DFT results

Within rev-vdW-DF2, Se substituting for Br in PdBr2 (space group P42/mnm) (25% Se) is found to have a unit cell dimension c of 3.734 Å, a mean dopant-site bond length (CN = 3) of 2.458 Å and a relative change in volume per atom of -3.574 %.

trigonal ZrSn2Se6 (space group P-3m1, #164) was studied in r²SCAN+D3(BJ) (remark: doubtful: two programs disagree under rev-vdW-DF2), where its unit cell dimension c equals 18.60 Å.

Within HSE06, chalcopyrite CuGaSe2 (space group I-42d) (+1% biaxial strain in the (100) plane) is found to have a unit cell dimension c of 11.22 Å, a mass per unit volume of 5.408 g cm⁻³, a mean NN distance of 2.437 Å, a shortest Ga nearest-neighbour distance of 2.434 Å, a maximum first-shell Ga–neighbour separation r_max of 2.436 Å and a strain perpendicular to the (100) plane of -1.148 %. When unstrained CuGaSe2 (chalcopyrite, I-42d) is measured, a = 5.604, c = 11.089 Å and the density is 5.56 g/cm³.

Within r2SCAN, tetragonal Sc2LaCu (space group P4mm, #99) (remark: doubtful: two programs disagree under PBEsol) is found to have a unit cell dimension c of 8.370 Å.